Simulation summary

1. 78.8SiO2·16.4Sc2O3·4.8Ta2O5 glass: HSE06 (remark: a learned potential made the glass) calculated gap with tail states 5.541 eV